Density: calculated and measured

### hcp Mg
| source | value | notes |
|---|---|---|
| LDA | 1.859 g/cm³ | calculated |
| PBEsol | 1.794 g/cm³ | calculated |
| r2SCAN | 1.794 g/cm³ | calculated |
| lab | 1.738 g/cm³ | at STP |
| lab | 1.74 g/cm³ | hex |
| lab | 1.7 g/cm³ | hexagonal |

### La2Zr2O7 (Fd-3m)
| source | value | notes |
|---|---|---|
| r2SCAN | 6.01 g/cm³ | calculated |
| PBEsol | 6.139 g/cm³ | calculated |
| HSE06 | 6.06 g/cm³ | calculated |
| lab | 6 g/cm³ | pyrochlore, theoretical density from XRD lattice parameter, X-ray diffraction |
| lab | 6.0941 g/cm³ | pyrochlore, ceramic, theoretical density from XRD cell, X-ray lattice parameter |
| lab | 6.07 g/cm³ | pyrochlore, single crystal, X-ray density, X-ray diffraction |

### Pb3Si2O7 (R-3c)
| source | value | notes |
|---|---|---|
| PBEsol | 6.87 g/cm³ | calculated |
| r2SCAN | 6.72 g/cm³ | calculated |
| lab | 6.707 g/cm³ | barysilite |
| lab | 6840 kg/m³, or 6.84 g/cm³ | - |

### catamarcaite (Cu6GeWS8)
| source | value | notes |
|---|---|---|
| r2SCAN | 4.91 g/cm³ | calculated |
| lab | 4.892 g/cm³ | catamarcaite, hexagonal, calculated from X-ray cell |

### Pb2SiO4 (C2)
| source | value | notes |
|---|---|---|
| r²SCAN+rVV10 | 6.94 g/cm³ | calculated |
| r2SCAN | 6.64 g/cm³ | calculated |
| lab | 7.62 g/cm³ | M' form, single crystal |

### alpha-PbO2 (Pbcn)
| source | value | notes |
|---|---|---|
| r2SCAN | 9.66 g/cm³ | calculated |
| PBEsol | 9.64 g/cm³ | calculated |
| PBE | 9.21 g/cm³ | calculated |
| lab | 9.67 g/cm³ | α |

### beta-Pt2Si
| source | value | notes |
|---|---|---|
| r2SCAN | 15.9 g/cm³ | calculated |
| PBE | 15.56 g/cm³ | calculated |
| PBEsol | 16.11 g/cm³ | calculated |
| lab | 16.271 g/cm³ | β, Fe2P type, X-ray density |

### antifluorite Rb2O (Fm-3m)
| source | value | notes |
|---|---|---|
| PBEsol | 4.127 g/cm³ | calculated |
| r2SCAN | 4.04 g/cm³ | calculated |
| HSE06 | 3.995 g/cm³ | calculated |
| lab | 4 g/cm³ | cubic, 298 K |
| lab | 4.05 g/cm³ | fluorite, X-ray |

### murashkoite (FeP)
| source | value | notes |
|---|---|---|
| PBE | 6.35 g/cm³ | calculated |
| PBEsol | 6.573 g/cm³ | calculated |
| r2SCAN | 6.36 g/cm³ | calculated |
| lab | 6.07 g/cm³ | orthorhombic |
| lab | 6.187 g/cm³ | X-ray |
| lab | 6.24 g/cm³ | X-ray |

### BBr3 (P63/m)
| source | value | notes |
|---|---|---|
| r²SCAN+rVV10 | 3.5 g/cm³ | calculated |
| r2SCAN | 3.541 g/cm³ | calculated |
| r²SCAN+D4 | 3.36 g/cm³ | calculated |
| lab | 3.41 g/cm³ | hexagonal, calculated from crystal structure |

### ReO3-type UO3
| source | value | notes |
|---|---|---|
| HSE06 | 6.85 g/cm³ | calculated |
| PBEsol | 6.752 g/cm³ | calculated |
| LDA | 6.87 g/cm³ | calculated |
| lab | 6.7 g/cm³ | δ, cubic |

### NbS3-I (P-1)
| source | value | notes |
|---|---|---|
| rev-vdW-DF2 | 4.126 g/cm³ | calculated |
| r2SCAN | 3.92 g/cm³ | calculated |
| r²SCAN+D4 | 4.05 g/cm³ | calculated |
| lab | 4.143 g/cm³ | distorted ZrSe3 type |

### Ca(NH2)2 (I41/amd)
| source | value | notes |
|---|---|---|
| r2SCAN | 1.75 g/cm³ | calculated |
| r²SCAN+rVV10 | 1.78 g/cm³ | calculated |
| lab | 1.73 g/cm³ | - |
| lab | 1.74 g/cm³ | anatase type, pycnometry |

### scheelite-type SrMoO4
| source | value | notes |
|---|---|---|
| r2SCAN | 4.69 g/cm³ | calculated |
| PBE | 4.518 g/cm³ | calculated |
| HSE06 | 4.65 g/cm³ | calculated |
| lab | 4.701 g/cm³ | tetragonal, 298 K |
| lab | 4.662 g/cm³ | 298 K |

### La3Al (Pm-3m)
| source | value | notes |
|---|---|---|
| PBEsol | 6.313 g/cm³ | calculated |
| r2SCAN | 5.95 g/cm³ | calculated |
| PBE | 5.95 g/cm³ | calculated |
| lab | 5.576 g/cm³ | cubic, X-ray density |

### Sr9Cd4Bi9 (Pbam)
| source | value | notes |
|---|---|---|
| r2SCAN | 6.694 g/cm³ | calculated |
| lab | 6.8 g/cm³ | Ca9Mn4Bi9 type, X-ray diffraction |